Computed values

crystal	space group	system	theory	remark	result
sillimanite (Al2SiO5)	Pnma	magnesium-for-aluminum substitution, site 4a at 0 0 0	r²SCAN with HSE06 band edges	further charges may be stable	emission linewidth at room temperature for electron capture by the 0 charge state 0.84 eV
CsEr6CI12	R-3	-	r²SCAN+rVV10	-	net magnetisation without the 4f contribution 0.00 μB per formula unit